Formula; Symmetry; Case; Functional; Remark; Result
KSbSTe; P2₁/m; -; GGA-PBEsol; -; mean electron effective mass 0.18 m_e
NbRhGe; F4̄3m; C-for-Ge substitution, in the growth that favours it most; r2SCAN with HSE06 band edges; further charges may be stable; formation energy with Fermi level in mid gap 4.51 eV
Y2Pt3; C2/m; -; r²SCAN; -; "mean Bader charge (Y) 1.80 e; mean Bader charge (Pt) -1.20 e"
CrFe2Rh; I4/mmm; (101) surface, ending in Cr over Fe; r²SCAN; -; work function 3.62 eV
γ-titanium aluminide; -; -; LDA; -; "elastic constant C33 181 GPa; elastic constant C44 126 GPa; elastic constant C66 37.7 GPa"
HfZr₂Ni₃PdAs₄; Pm; -; r²SCAN; -; formation energy -0.84 eV/atom
Ca₆MnN₅; P6₃/mcm; at 600 K; r²SCAN; -; "cubic forces at classical thermal displacements percent of harmonic 23; four phonon percent of heat carrying phonons scattering 18; tunnelling percent of conductivity 22"
TiIrF₅; I4̄; -; r2SCAN+U; -; calculated least direct gap 0.95 eV
V₃SCl₇; Cm; -; r2SCAN+U+rVV10; -; "energy above hull 29 meV/atom; density 2.98 g/cm³"
LaCu₄Au; F4̄3m; -; r²SCAN; -; "colour CIELAB (L*) 80; colour CIELAB (a*) -7; colour CIELAB (b*) 3; colour CIELAB (C*) 8"
Sc2MgO; R-3m; -; r²SCAN; -; "colour CIELAB (L*) 77; colour CIELAB (a*) 2; colour CIELAB (b*) -1; colour CIELAB (C*) 2"
ordered CdS₀.₇₅Se₀.₂₅; Pmm2; -; PET-MAD-S 1.6 (machine-learned potential); -; "lowest optical phonon at the zone centre (negative if imaginary) 38.42 cm⁻¹; mean lattice thermal conductivity at 300 K 7.802 W/(m K); mean lattice thermal conductivity at 300 K with a single isotope of each element 8.003 W/(m K)"
Pt₃Te₄ (0001) (R3̄m) on a Sr₂Sn (101) (Pnma) substrate; -; -; r2SCAN+rVV10 with HSE06 band edges; this method failed a lab check: a barrier's change between two metals on one substrate; "electron barrier 0.30 eV; hole barrier 0.22 eV"
CdZn₂STe₂; I4̄m2; -; HSE06; without LO-TO splitting; highest zone-center phonon frequency 256 cm-1
HfTiN; Cmmm; -; r²SCAN; -; states at the Fermi level 0.42 per eV per atom
CoInGaO4; Imma; -; r2SCAN+U; -; "electron density of states mass 0.26 m_e; effective density of conduction states at 300 K 3.3e+18 per cm³; distance to the next conduction band of its spin 1.39 eV; hole mass 2.3 m_e; hole density of states mass 5.2 m_e; effective density of valence states at 300 K 2.9e+20 per cm³"
MoS₂ (molybdenum disulfide); Pa3̄; at 2 GPa; r2SCAN+rVV10; -; "density of states within about 0.4 eV of the Fermi level 0.155 states/eV per atom; largest spin moment on one atom 2.079 μB; enthalpy relative to the octahedral (1T) structure 172.7 meV/atom"
ReSbOF₉; P2₁/c; -; r2SCAN+rVV10; -; "field gradient Vzz (Re) 47.9 ×10²¹ V/m²; field gradient's asymmetry (Re) 0.86; quadrupole coupling size (Re) 2246 MHz; highest NQR line (Re) 608 MHz; field gradient Vzz (Sb) -12.7 ×10²¹ V/m²; field gradient's asymmetry (Sb) 0.86"
NaTlIn₂Br₄; P2/m; -; r2SCAN+rVV10; -; "energy above hull 67 meV/atom; cohesive energy 2.83 eV/atom; density 4.85 g/cm³; formation energy with spin-orbit coupling -0.967 eV/atom"
Mg₅NiAu₄; P4/mmm; -; r²SCAN; -; bulk modulus 94 GPa
Fe3InCd2; P4/mmm; -; HSE06; doubtful: it includes the strain energy of another functional's geometry; formation energy 0.25 eV/atom
Cs₂NiPu₃O₁₂; R3̄m; -; r2SCAN shifted to the HSE06 gap; -; "refractive index at long wavelengths 2.29; electronic permittivity 5.22; refractive index at 589 nm 2.58; birefringence at long wavelengths 0.065; birefringence at 589 nm 0.365; onset of direct absorption at 1 per μm 2.19 eV"
Rb4ZnP2; R-3m; -; r2SCAN+rVV10; -; bulk modulus 17 GPa
Ca2PdAu3Cd2; P3m1; on the lattice of Ca2PdAu3In2; GGA-PBEsol; -; "density of states within about 0.2 eV of the Fermi level 0.377 states/eV per atom; shear modulus (Hill average) 23.72 GPa; Young's modulus (Hill average) 64.53 GPa; elastic constant C11 115.7 GPa; elastic constant C12 77.94 GPa; elastic constant C13 51.49 GPa"